{"compound": "Ti2V2SSe7", "space_group": "P3m1", "method": "r2SCAN+D3(BJ)", "unit cell volume [Å³]": 251.1, "number of formula units Z": 1, "volume per atom [Å³]": 20.92}
{"compound": "cubic rubidium selenide", "method": "mBEEF", "volume of the conventional unit cell [Å³]": 530.6, "number of atoms in the cell": 12}